{"formula": "C24H16F4I2N2", "sg": "P-1", "case": "+2.4% uniaxial strain along [010]", "xc": "PET-OMat-S+D3(BJ) (machine-learned potential)", "remark": "doubtful: it relaxed to a cell whose proportions differ from the given one's by over 8%", "energy relative to the unstrained cell [meV/atom]": -0.042, "uniaxial stress, positive in tension [GPa]": 0.107}
{"formula": "ZrTi₂Ni₄Sb₄", "sg": "I4̄2m", "xc": "r²SCAN", "shear modulus [GPa]": 67.9, "Young's modulus [GPa]": 172, "Poisson ratio": 0.27, "density [g/cm³]": 7.26, "hydrostatic bulk modulus [GPa]": 122, "universal anisotropy index": 0.01}